Calculated properties

When hexagonal Ba₃V₂S₇ in No. 173 is calculated with r2SCAN+rVV10, the electron mass (in the ab plane) is 24 m_e and the electron mass (along c) is 2.2 m_e.

We ran r2SCAN+rVV10 on triclinic AgGaI₂Br₂ in No. 1 and found that its electron mass (at 16° from [110]) is 0.44 m_e, its electron mass (at 25° from [1−10]) is 0.46 m_e and its electron mass (at 16° from [101]) is 0.54 m_e.